First-principles data

According to at 0 K, r²SCAN, LaBiB2O6 (P1) has a largest clamped electro-optic coefficient of 8.12 pm/V, a clamped (n³r)_max of 61.5 pm/V and a maximum clamped EO figure of merit n³r/εr (εr in the field direction) of 3.49 pm/V. According to at 0 K, r²SCAN, KLiZnTe2 (I-4m2) has a largest clamped electro-optic coefficient of 2.70 pm/V, a clamped (n³r)_max of 37.2 pm/V and a maximum clamped EO figure of merit n³r/εr (εr in the field direction) of 3.37 pm/V. At the at 0 K, r²SCAN level, NaBiTi2O6 (Pmc21) shows a largest clamped electro-optic coefficient of 32.57 pm/V, a clamped (n³r)_max of 450.6 pm/V and a maximum clamped EO figure of merit n³r/εr (εr in the field direction) of 9.26 pm/V. According to at 0 K, LDA, rhombohedral TiBaO3 (R3m) has a largest clamped electro-optic coefficient of 51.40 pm/V, a maximum n³r (clamped) of 789.9 pm/V and a maximum clamped EO figure of merit n³r/εr (εr in the field direction) of 11.80 pm/V. At the at 0 K, the Pockels tensor level, Ba2ZnTeO6 (R-3m) shows a largest clamped electro-optic coefficient of 0.00 pm/V, a clamped n³r/ε in the optimal direction (ε parallel to the applied field) of 0.00 pm/V and a maximum n³r (clamped) of 0.00 pm/V.